Calculated properties

IrTaO4 in Cmmm by CHGNet 0.3.0 (machine-learned potential) => volume of the unit cell 139.6 Å³, number of atoms in the cell 12
tetragonal Tm2Ge2O7 by HSE06 => volume of the unit cell (44 atoms) 555.7 Å³, volume per atom 12.63 Å³
GeTe2 in P-3m1 by r²SCAN+rVV10 => volume of the unit cell 81.42 Å³, number of formula units Z 1, volume per atom 27.14 Å³
FeCa2BaO5 in Immm by PBEsol (remark: doubtful) => volume of the unit cell 231.4 Å³, number of atoms in the cell 18
Zn3CdSe2Te2 in Pm by AM05 => volume of the unit cell (8 atoms) 219.3 Å³
ordered Sc0.5Al0.5N in R-3m by PW91 => volume of the unit cell (hexagonal axes, 12 atoms) 119.7 Å³, volume per atom 9.973 Å³
AgCu3LuMg in R3m by PBEsol => volume of the unit cell (hexagonal axes, Z = 3) 283.5 Å³
ordered In0.5Al0.5Sb in Cm by PBEsol => volume of the unit cell 198.4 Å³, number of atoms in the cell 8
NiTiGeSi in Pm by PET-OMat-S (machine-learned potential) => volume of the unit cell 115.5 Å³, number of atoms in the cell 8
AlMo5 in Cmmm by PET-MAD-S 1.6 (machine-learned potential) => volume of the unit cell 185.4 Å³, number of formula units Z 2
ScO2 in I4_1/amd by HISS => volume of the unit cell 166.0 Å³, number of formula units Z 4, volume per atom 13.83 Å³
Ti2Hf2CN3 in Pmmm by AM05 => volume of the unit cell (Z = 1) 84.54 Å³